Within PBEsol, RbHgH3 (Pm-3m) is found to have a conventional cell volume of 69.69 Å³ and a number of formula units Z of 1.

Within r2SCAN, orthorhombic Ca₂PdAs (Amm2, no. 38) is found to have a conventional cell volume (Z = 2) of 192.6 Å³.

Within r²SCAN+D3(BJ)-ATM, bcc elemental barium is found to have a unit cell volume of 126.7 Å³ and a number of atoms in the cell of 2.

Within LDA, rhombohedral Co₃Au₃Sn₂ (R3m, no. 160) is found to have a unit cell volume (hexagonal axes, Z = 3) of 390.1 Å³.

tetragonal Sr₃InNbO₇ (I4mm, no. 107) was studied in SevenNet-l3i5 (machine-learned potential), where its unit cell volume (Z = 2) equals 364.1 Å³.

rhombohedral CuGePSe (R3m, no. 160) was studied in HSE12s, where its conventional cell volume (hexagonal axes, 12 atoms) equals 245.4 Å³ and its volume per atom equals 20.45 Å³.

tetragonal Ga₄AsP₂Sb (I4̄, no. 82) was studied in PBEsol+D3(BJ), where its volume of the unit cell equals 357.8 Å³ and its number of formula units Z equals 2.

Within rVV10, trigonal HfMoTi₂S₈ (P3m1, no. 156) is found to have a conventional cell volume (Z = 1) of 240.0 Å³ and a volume per atom of 20.00 Å³.

Ru5Al2 (R-3m) was studied in SevenNet-0 (machine-learned potential), where its volume of the conventional unit cell (hexagonal axes) equals 290.5 Å³ and its number of atoms in the cell equals 21.

cubic titanium disulphide (Fd3̄m, no. 227) was studied in PBEsol, where its unit-cell volume equals 889.3 Å³ and its number of formula units Z equals 16.

olivine Tm₂ZnS₄ was studied in r²SCAN+D3, where its conventional cell volume equals 635.9 Å³ and its number of formula units Z equals 4.

cubic elemental iron (Fm3̄m, no. 225) was studied in r2SCAN (remark: doubtful), where its unit cell volume equals 40.28 Å³ and its number of atoms in the cell equals 4.

CrB (Cmcm) was studied in LDA, where its cell volume V (Z = 4) equals 63.45 Å³.

Within r²SCAN+rVV10, orthorhombic Tl₂PtSe₂ (Pbam, no. 55) is found to have a conventional cell volume (Z = 2) of 258.1 Å³ and a volume per atom of 25.81 Å³.

Within r2SCAN, monoclinic Sn₂GeC₅ (Pm, no. 6) is found to have a cell volume V (8 atoms) of 124.5 Å³.

Within BEEF-vdW, In2GaAlSb4 (P-4m2) is found to have a volume of the conventional unit cell of 271.2 Å³ and a number of atoms in the cell of 8.

Within PBE, half-Heusler TbPdSb is found to have a unit cell volume of 289.8 Å³ and a number of formula units Z of 4.

monoclinic ordered Ag₂CdSiSe₃.₅S₀.₅ (Pm, no. 6) was studied in PBEsol, where its unit-cell volume (16 atoms) equals 391.2 Å³.

Cs2Mg3SnP4 (Ibam) was studied in r²SCAN+rVV10, where its volume of the conventional unit cell equals 1109 Å³ and its number of atoms in the cell equals 40.

Within r²SCAN-L, rhombohedral LaNi₂Ga (R3̄m, no. 166) is found to have a unit cell volume (hexagonal axes, 12 atoms) of 219.5 Å³ and a volume per atom of 18.29 Å³.

Ti3InO6 (R3) was studied in PBEsol, where its conventional cell volume (hexagonal axes, 30 atoms) equals 329.3 Å³.

hexagonal Na₃Ca₃GaSb₄ (P6₃mc, no. 186) was studied in r²SCAN+rVV10, where its conventional cell volume (Z = 2) equals 650.3 Å³.

cubic sodium perchlorate (F4̄3m, no. 216) was studied in r2SCAN, where its unit-cell volume equals 387.8 Å³ and its number of formula units Z equals 4.

Within MACE-MPA-0+D3(BJ) (machine-learned potential), tetragonal RbAgBr₂ (P4/nmm, no. 129) is found to have a volume of the conventional unit cell (Z = 2) of 269.9 Å³.